Computed values

[r2SCAN meta-GGA] PaSi3 (Pm-3m): unit-cell volume = 69.04 Å³, number of formula units Z = 1
[SevenNet-l3i5 (machine-learned potential)] InZr3N4 (Pm-3m): unit-cell volume = 100.5 Å³, number of atoms in the cell = 8
[r2SCAN+rVV10] GaInMgTe4 (I-4): unit-cell volume = 466.2 Å³, number of atoms in the cell = 14
[r2SCAN meta-GGA] Fr8Pd4SbP3 (Imm2): unit-cell volume = 1233 Å³, number of atoms in the cell = 32